Compound	Symmetry	Theory	Result
SnGeSeTe	#160	LDA	VRH shear modulus G 30.56 GPa; Young's modulus (Voigt–Reuss–Hill average) 74.98 GPa; elastic stiffness constant C11 102.7 GPa; elastic stiffness constant C12 23.30 GPa; elastic stiffness constant C13 29.62 GPa
Pb3STe2	P-3m1	PBE	VRH shear modulus G 24.88 GPa; Young's modulus (Voigt–Reuss–Hill average) 62.45 GPa; elastic stiffness constant C11 73.57 GPa; elastic stiffness constant C12 22.69 GPa; elastic stiffness constant C13 31.95 GPa
SiNb2N3	#164	MACE-MPA-0 (machine-learned potential)	VRH shear modulus G 136.4 GPa; Young's modulus (Voigt–Reuss–Hill average) 353.6 GPa; elastic stiffness constant C11 489.6 GPa; elastic stiffness constant C12 255.9 GPa; elastic stiffness constant C13 153.6 GPa; elastic stiffness constant C33 506.7 GPa
VNbCN	#156	PET-MAD-S 1.6 (machine-learned potential)	VRH shear modulus G 171.9 GPa; Young's modulus (Voigt–Reuss–Hill average) 424.7 GPa; elastic stiffness constant C11 530.1 GPa; elastic stiffness constant C12 197.4 GPa; elastic stiffness constant C13 80.87 GPa; elastic stiffness constant C33 624.8 GPa